{"formula": "PbK2Se2", "sg": "P-3m1, No. 164", "xc": "PET-OMAD-S (machine-learned potential)", "volume of the unit cell (Z = 1) [Å³]": 160.5}
{"formula": "TbHoO2CN2", "sg": "P3m1, No. 156", "xc": "DFT (r2SCAN)", "volume of the unit cell [Å³]": 97.02, "number of formula units Z": 1}
{"formula": "GaScAu2O4", "sg": "P-3m1, No. 164", "xc": "DFT (PBE)", "unit cell volume [Å³]": 106.5, "number of atoms in the cell": 8}
{"formula": "cesium tetrafluoridobromate(III) (CsBrF4)", "sg": "C2/m, No. 12", "xc": "hybrid DFT (HSE06)", "volume of the conventional unit cell [Å³]": 258.6, "number of formula units Z": 2}
{"formula": "PdFeBi2O6", "sg": "Pc, No. 7", "xc": "r2SCAN+U+rVV10", "volume of the unit cell [Å³]": 253.0, "number of formula units Z": 2, "volume per atom [Å³]": 12.65}
{"formula": "Ge3S5", "sg": "C2/c, No. 15", "xc": "r2SCAN+rVV10", "volume of the unit cell (Z = 16) [Å³]": 3128}
{"formula": "ZnW2Nb4Ti", "sg": "P4mm, No. 99", "xc": "DFT (r2SCAN)", "volume of the unit cell [Å³]": 134.2, "number of formula units Z": 1}
{"formula": "Sr2HfPbO6", "sg": "Amm2", "xc": "DFT (PBEsol)", "volume of the unit cell (20 atoms) [Å³]": 289.5, "volume per atom [Å³]": 14.48}
{"formula": "Sr6CN2Te", "sg": "P4/mmm, No. 123", "xc": "DFT (PBEsol)", "volume of the unit cell (Z = 1) [Å³]": 253.3}
{"formula": "SrCa2Si", "sg": "P4/mmm", "xc": "DFT (PBEsol)", "volume of the unit cell (Z = 1) [Å³]": 131.5}
{"formula": "Ag2Pt2ZrCa4", "sg": "I4/mmm, No. 139", "xc": "DFT (PBEsol)", "cell volume V (18 atoms) [Å³]": 421.4, "volume per atom [Å³]": 23.41}
{"formula": "InCu3", "sg": "Fm-3m, No. 225", "xc": "DFT (LDA)", "unit-cell volume [Å³]": 209.9, "number of atoms in the cell": 16}